First-principles data

Formula & Space group & Theory & Electronic heat capacity coefficient γ$_{el}$ [mJ/(mol K²)] \\
\hline
PdAu$_{3}$Be$_{4}$ & R3 & PBEsol with the coupling to phonons & 8.16 \\
ScMoC2 & P63/mmc & PBEsol with the coupling to phonons & 19.85 \\
CaNbN2 & R-3m, no. 166 & PBEsol with the coupling to phonons & 7.85 \\